| Compound | Symmetry | System | Method | Remark | Result |
|---|---|---|---|---|---|
| ScYN2 | R3m | - | LDA | doubtful | hole mass (harmonic mean over directions) 1.533 m_e |
| Li₂CN₂ | I4/mmm | +1.5% biaxial strain in the (001) plane | LDA | - | hole mass (harmonic mean over directions) 1.062 m_e; energy relative to the unstrained cell 0.842 meV/atom; mean in-plane stress, positive in tension 1.051 GPa |